Simulation summary

Q: What does DFT (r2SCAN) give for cubic ZnNi<sub>2</sub>Si (space group Fm-3m, cubic)?
A: The volume of the unit cell (Z = 4) is 177.9 Å³.

Q: What does PET-MAD-S 1.6 (machine-learned potential) give for monoclinic ZrHfSi<sub>4</sub>C<sub>6</sub> (space group Cm, monoclinic)?
A: The volume of the unit cell is 287.9 Å³ and the number of formula units Z is 2.

Q: What does MACE-MPA-0 (machine-learned potential) give for monoclinic SnTiZn<sub>2</sub>O<sub>6</sub> (space group C2/m, monoclinic)?
A: The volume of the unit cell is 253.1 Å³, the number of formula units Z is 2 and the volume per atom is 12.65 Å³.

Q: What does r2SCAN+rVV10 give for Rb3LaAc2S6 (space group C2/m)?
A: The volume of the unit cell is 762.7 Å³, the number of atoms in the cell is 24 and the volume per atom is 31.78 Å³.

Task: estimate the vdW-DF3-opt1 result for tetragonal Ta<sub>3</sub>Ti (space group P4/mmm, tetragonal).
Answer: volume of the unit cell 69.34 Å³, number of formula units Z 1 and volume per atom 17.34 Å³

Q: What does MACE-MPA-0 (machine-learned potential) give for rhombohedral Al<sub>4</sub>Ga<sub>3</sub>InN<sub>8</sub> (space group R3m, rhombohedral)?
A: The volume of the unit cell (hexagonal axes, 48 atoms) is 558.2 Å³.

Task: estimate the r2SCAN+rVV10 result for monoclinic CeKBr<sub>4</sub> (space group C2/m, monoclinic).
Answer: volume of the unit cell 439.1 Å³ and number of atoms in the cell 12

Q: What does hybrid DFT (HSE06) give for trigonal Sc<sub>2</sub>LaNSe<sub>2</sub> (space group P-3m1, trigonal)?
A: The volume of the unit cell is 113.3 Å³, the number of atoms in the cell is 6 and the volume per atom is 18.88 Å³.

Task: estimate the r2SCAN+rVV10 result for rhombohedral ZnPb<sub>5</sub>MgTe<sub>7</sub> (space group R3m, rhombohedral).
Answer: volume of the unit cell (hexagonal axes) 1687 Å³, number of formula units Z 3 and volume per atom 40.18 Å³

Q: What does DFT (r2SCAN) give for SrTa2N4 (space group Cmcm)?
A: The volume of the unit cell (28 atoms) is 350.8 Å³ and the volume per atom is 12.53 Å³.

Q: What does hybrid DFT (HSE06) give for monoclinic MgCaAsN<sub>3</sub> (space group Cc, monoclinic)?
A: The volume of the unit cell is 320.4 Å³ and the number of formula units Z is 4.

Task: estimate the r2SCAN+rVV10 result for orthorhombic BiPd<sub>2</sub>Sr<sub>2</sub> (space group Immm, orthorhombic).
Answer: volume of the unit cell (Z = 2) 257.3 Å³